Task: estimate the r²SCAN result for HfZr5Al3 (P63/mcm).
Answer: unscreened free-electron (Drude) plasma energy 3.60 eV, smallest principal Drude plasma energy ħω_p 3.18 eV, ħω of the lowest plasmon 15.55 eV, percentage of solar radiation absorbed by an opaque slab 46 %, T<sub>vis</sub> of a 10 nm film 22 % and hyperbolic window width 0.00 eV

Task: estimate the GGA-PBEsol result for TiCd<sub>2</sub>Sn (No. 123).
Answer: Debye temperature (elastic) 273.9 K

Task: estimate the r2SCAN+rVV10 result for Y3Zr3RuBi2 (P-62m).
Answer: avg. Bader vol. (Y) 17.8 Å^3, avg. Bader vol. (Zr) 21.1 Å^3, avg. Bader vol. (Ru) 33.4 Å^3 and avg. Bader vol. (Bi) 39.2 Å^3

Task: estimate the HSE06 + SOC result for the junction between In<sub>0.375</sub>Ga<sub>0.625</sub>As and In<sub>0.5625</sub>Ga<sub>0.4375</sub>P, pseudomorphic on In<sub>0.125</sub>Ga<sub>0.875</sub>As(001).
Answer: conduction band lineup (In<sub>0.5625</sub>Ga<sub>0.4375</sub>P measured from In<sub>0.375</sub>Ga<sub>0.625</sub>As) 0.443 eV, valence band lineup (In<sub>0.375</sub>Ga<sub>0.625</sub>As measured from In<sub>0.5625</sub>Ga<sub>0.4375</sub>P) 0.547 eV, calculated energy gap of In<sub>0.375</sub>Ga<sub>0.625</sub>As 0.792 eV and calculated energy gap of In<sub>0.5625</sub>Ga<sub>0.4375</sub>P 1.78 eV